DFT results

Within r²SCAN+rVV10, AsOF (Cc) is found to have an excess energy of the non-polar reference phase over the polar crystal of 170 meV atom⁻¹.
Within r²SCAN+U, TiVMo2O6 (R3) is found to have an excess energy of the non-polar reference phase over the polar crystal of 250 meV atom⁻¹.
ordered Mg0.5Hg0.5Se (Pmn21) was studied in r²SCAN+rVV10, where its excess energy of the non-polar reference phase over the polar crystal equals 96.7 meV atom⁻¹.
Within r²SCAN+rVV10, Na3Ca3AlSb4 (P63mc) is found to have an excess energy of the non-polar reference phase over the polar crystal of 56.5 meV atom⁻¹.